Calculations on Ti4MoCo (Cmmm) with DFT-r2SCAN yield a shear elastic modulus of 60 GPa and an elastic modulus (E) of 157 GPa.